compound & symmetry & case & theory & magnetic-ion contribution to the states at the poorer edge of the DMFT gap (0 if there is no gap or a wide band sets it) [%] \\
\hline
Re2RuO6 & P4_2/mnm & double counting: following, bands: pbesol, kelvin: 600 & PBEsol+DMFT at 600 K & 0.00 \\